crystal  space group  case  functional  result  observed
SnSr6O8  Fm-3m  missing tin atom  r2SCAN with HSE06 band edges  zero phonon line (electron capture at charge -1) 2.42 eV; relaxation energy (electron capture at charge -1) 0.63 eV; mean phonon energy (electron capture at charge -1) 38 meV; lower bound on the Huang Rhys factor (electron capture at charge -1) 16.4; classical barrier to nonradiative capture (electron capture at charge -1) 1.26 eV; emission peak if radiative (electron capture at charge -1) 1.79 eV  -
La2CuIn  P4/mmm  -  DFT (r2SCAN)  absorption of a small sphere in water (400 to 700 nm) 19 μm²/μm³; absorption of a small sphere in water (700 to 1350 nm) 5.2 μm²/μm³  -
Cs2TlBiO4  I-4  -  DFT (r2SCAN)  mean Bader basin volume (Cs) 35.2 Å³; mean Bader basin volume (Tl) 21.8 Å³; mean Bader basin volume (Bi) 23.0 Å³; mean Bader basin volume (O) 18.4 Å³  -
ScMoSi  P-62m  (20-21) surface  DFT (r2SCAN)  surface energy 1.96 J/m²  -
SnCoCl5F  P1  -  DFT (r2SCAN)  volume 21.5 Å³ per atom  -
La3O4Br  P4/mmm  -  DFT-PBEsol  bulk modulus 56 GPa  -
MnFe2InC  C2/m  -  DFT (r2SCAN)  plasma frequency 2.77 eV; rms Fermi velocity 3.13 ×10⁵ m/s; resistivity times mean free path 20.8 ×10⁻¹⁶ Ω m²; lowest plasma frequency 2.57 eV; highest plasma frequency 3.10 eV; resistivity times mean free path along best axis 16.5 ×10⁻¹⁶ Ω m²  -
Ga2Sc6N  Fm-3m  zinc-for-gallium substitution, 1 in every 8 substituted  DFT-PBEsol  density of states within about 0.4 eV of the Fermi level 0.802 states/eV per atom  -
BaB2S4  P21/c  -  DFT (r2SCAN)  electron mass (at 20° from the normal to the bc plane) 0.73 m_e; electron mass (at 20° from c) 1.2 m_e; electron mass (along b) 1.8 m_e  -
CdN2H6S  C2/c  -  r2SCAN+rVV10  calculated band gap 2.24 eV  -
CaBa2N2  I4/mmm  -  optB88-vdW  density of states within about 0.2 eV of the Fermi level 0.921 states/eV per atom  -
AuSbAs2  C2/m  -  DFT (r2SCAN)  plasma frequency 6.91 eV; rms Fermi velocity 12.2 ×10⁵ m/s; resistivity times mean free path 13.0 ×10⁻¹⁶ Ω m²; lowest plasma frequency 5.92 eV; highest plasma frequency 8.38 eV; resistivity times mean free path along best axis 9.08 ×10⁻¹⁶ Ω m²  -
Zn2AgSc  Fm-3m  -  MS0  density of states within about 0.2 eV of the Fermi level 0.337 states/eV per atom; mean Fermi velocity 6.576 10⁵ m/s  -
SnCdTeO6  P312  -  hybrid DFT (HSE06)  density 6.474 g/cm³; mean distance to the nearest neighbour 1.988 Å; lattice constant a 5.271 Å; lattice constant c 4.848 Å; mean distance from the Sn site to its 6 nearest neighbours 2.057 Å  -
NaZnFe2P3O12  P212121  -  hybrid DFT (HSE06)  sizes of the largest moments within atomic spheres (Fe) 4.01 μB; sizes of the largest moments within atomic spheres (O) 0.12 μB  -
spinel In5CuS8  -  T/K = 600  DFT (r2SCAN)  frequency below which heat is carried in 100 nm grains (50%) 42 cm-1; frequency below which heat is carried in 100 nm grains (90%) 113 cm-1  -
Cu15Mn2La2  R-3m  -  DFT (r2SCAN)  states at the Fermi level 0.52 per eV per atom  -
Hf3GaN  Cmcm  -  DFT (r2SCAN)  bulk modulus 170 GPa  -
AuAgSe  Cmme  -  DFT (r2SCAN)  calculated band gap 0.00 eV  -
Ga4CdSb4Se  R3m  -  r2SCAN+rVV10  percent change of axes for 1 percent of volume (a) 0.34; percent change of axes for 1 percent of volume (c) 0.32  -
bcc Cr  -  (211) facet, top layer Cr, then Cr  DFT (r2SCAN)  work function 3.95 eV  Cr (Im-3m): work function 4.6 eV (average value)
NiAs2F12  P-1  -  r2SCAN+U+rVV10  energy above hull 0.0 meV/atom; density 4.18 g/cm³  -
SnNiAu2  P4/mmm  -  DFT (LDA)  formation energy 0.04 eV per atom  -
Cu6La6O17  P312  T/K = 300  DFT (r2SCAN)  cubic forces at classical thermal displacements percent of harmonic 16; four phonon percent of heat carrying phonons scattering 18; tunnelling percent of conductivity 27  -